Simulation summary

Calculations on SbN3 in R3 with MACE-MPA-0 (machine-learned potential) yield a volume of the unit cell (hexagonal axes) of 172.7 Å³ and a number of formula units Z of 3.